Calculated properties

orthorhombic CsCeCdSe$_3$ (cesium cerium cadmium selenide) in #63 / AM05 / spin moment of Ce: 0.96 μB